Computed values

PET-MAD-S 1.6 (machine-learned potential) predicts that Rb2CdF4 (I4/mmm) has a unit-cell volume of 269.2 Å³, a number of atoms in the cell of 14 and a volume per atom of 19.23 Å³.
SevenNet-0 (machine-learned potential) gives AgCo (#187) a unit-cell volume (2 atoms) of 29.15 Å³.
SG4 predicts that SiTaZr (#139) has a unit-cell volume of 213.4 Å³, a number of formula units Z of 4 and a volume per atom of 17.78 Å³.
DFT (PBEsol) predicts that Si5Zr3 (#189) has a unit-cell volume of 130.9 Å³ and a number of formula units Z of 1.
SOGGA predicts that AsFTe (#186) has a unit-cell volume of 126.4 Å³ and a number of atoms in the cell of 6.
PET-MAD-S 1.6 (machine-learned potential) gives FeB-type lanthanum monosilicide a unit-cell volume of 203.9 Å³ and a number of atoms in the cell of 8.
DFT (PBEsol) predicts that Au3Bi2PS6 (#164) has a unit-cell volume (Z = 1) of 236.5 Å³.
r²SCAN+rVV10 predicts that Bi2Cu2Se5 (#12) has a unit-cell volume of 905.4 Å³ and a number of atoms in the cell of 36.
DFT (PBE) predicts that Ti (Im-3m) has a unit-cell volume (2 atoms) of 34.47 Å³ and a volume per atom of 17.23 Å³.
PET-MAD-S 1.6 (machine-learned potential) predicts that AuScSe2 (#156) has a unit-cell volume of 104.4 Å³ and a number of formula units Z of 1.
r²SCAN+rVV10 predicts that CdMg3RbSb3 (#25) has a unit-cell volume of 245.6 Å³ and a number of formula units Z of 1.
DFT (PBEsol) predicts that AuInZr (#63) has a unit-cell volume (12 atoms) of 238.0 Å³.
revPBE gives HfO6Sr2Zr (#225) a unit-cell volume of 584.6 Å³ and a number of atoms in the cell of 40.
rev-vdW-DF2 predicts that BeLa2Sb2Te (#187) has a unit-cell volume of 229.0 Å³, a number of atoms in the cell of 6 and a volume per atom of 38.16 Å³.
r²SCAN+rVV10 gives Se3Si (#9) a unit-cell volume (16 atoms) of 423.2 Å³ and a volume per atom of 26.45 Å³.
DFT-LDA gives RuBr3 (ruthenium(III) bromide) (#193) a unit-cell volume of 185.0 Å³ and a number of formula units Z of 2.
PET-OMat-S (machine-learned potential) predicts that AlP (aluminum phosphide) (#136) has a unit-cell volume of 174.8 Å³, a number of formula units Z of 4 and a volume per atom of 21.85 Å³.
r2SCAN meta-GGA gives Cd3HgS4 (#25) a unit-cell volume of 205.1 Å³ and a number of formula units Z of 1.
MS-B86bl gives Ti6Ga2O (Fm-3m) a unit-cell volume (36 atoms) of 539.9 Å³.
MACE-MPA-0 (machine-learned potential) gives Ti5Ta4Cu (P4/mmm) a unit-cell volume of 169.8 Å³, a number of formula units Z of 1 and a volume per atom of 16.98 Å³.
r2SCAN meta-GGA predicts that Be2Ga2O5 (#15) has a unit-cell volume (36 atoms) of 312.1 Å³.
r2SCAN meta-GGA predicts that HfTi2N (C2/m) has a unit-cell volume (Z = 4) of 237.3 Å³.
r2SCAN meta-GGA gives GaTa (#123) a unit-cell volume of 32.66 Å³ and a number of atoms in the cell of 2.
r2SCAN meta-GGA gives Li2LuBiTe4 (P2/m) a unit-cell volume of 232.3 Å³ and a number of formula units Z of 1.